First-principles data

compound, symmetry, method, result
AgAuPd2, P4/mmm, r2SCAN, mean Bader charge (Pd) -0.02 e; mean Bader charge (Ag) 0.24 e; mean Bader charge (Au) -0.20 e
BeHg3Te4, P-43m, r²SCAN+rVV10, mean Bader charge (Hg) 0.17 e; mean Bader charge (Be) 1.54 e; mean Bader charge (Te) -0.51 e